Computed values

| crystal | theory | interfacial energy [J/m²] |
|---|---|---|
| ScSi/ZnSe(001) interface | r2SCAN meta-GGA | -0.48 |
| Ru2Si/AlN(000-1) interface | r2SCAN meta-GGA | 2.29 |
| Re3B/4H-SiC(000-1) interface | r2SCAN meta-GGA | 2.62 |
| LaSn3/AlGaSb2(001) interface | r2SCAN meta-GGA | 0.21 |